DFT results

Task: estimate the r2SCAN+rVV10 result for NaCuZnTe2 (P3m1).
Answer: unit cell volume 122.2 Å³ and number of atoms in the cell 5

Q: What does r2SCAN give for La2IrSi3 (#191)?
A: The unit cell volume (12 atoms) is 260.9 Å³.

Q: What does r2SCAN give for β-Y2Si2O7 (C2/m)?
A: The unit cell volume (22 atoms) is 286.9 Å³ and the volume per atom is 13.04 Å³.

Task: estimate the r2SCAN result for MoFeB2 (Amm2).
Answer: unit cell volume 75.04 Å³ and number of atoms in the cell 8

Q: What does r2SCAN+rVV10 give for CoSc(BO3)2 (#148)?
A: The unit cell volume (hexagonal axes) is 264.6 Å³ and the number of formula units Z is 3.

Task: estimate the r2SCAN result for SrPuNi2P2 (#164).
Answer: unit cell volume (Z = 1) 110.9 Å³

Task: estimate the r2SCAN+rVV10 result for ZnTiO3 (#36).
Answer: unit cell volume 208.8 Å³, number of atoms in the cell 20 and volume per atom 10.44 Å³

Q: What does r2SCAN give for Li4Sr3Ge2N6 (#12)?
A: The unit cell volume (Z = 2) is 387.0 Å³.

Task: estimate the PBEsol+D3 result for InSnSb (F-43m).
Answer: unit cell volume (Z = 4) 348.7 Å³

Task: estimate the PBEsol result for V2TaMoC4 (#12).
Answer: unit cell volume (Z = 2) 154.9 Å³ and volume per atom 9.684 Å³

Task: estimate the r2SCAN result for La5Te3 (#62).
Answer: unit cell volume 1037 Å³ and number of atoms in the cell 32

Q: What does r2SCAN give for MgLaPt2Al2 (#164)?
A: The unit cell volume (6 atoms) is 118.6 Å³.

Task: estimate the r2SCAN+rVV10 result for SnIr2Se5 (P2/m).
Answer: unit cell volume 356.8 Å³ and number of formula units Z 2

Task: estimate the r2SCAN result for MnRuP4 (#10).
Answer: unit cell volume 84.03 Å³, number of atoms in the cell 6 and volume per atom 14.01 Å³

Q: What does r2SCAN give for Li2InPb (#225)?
A: The unit cell volume (Z = 4) is 330.6 Å³.

Q: What does r2SCAN give for MgZnHgO3 (P2/m)?
A: The unit cell volume is 142.9 Å³ and the number of formula units Z is 2.